First-principles data

Formula & Space group & Theory & Cell volume V (Z = 2) [Å³] \\
\hline
tetragonal CaPdSi & P4/nmm, #129 & r²SCAN & 122.7 \\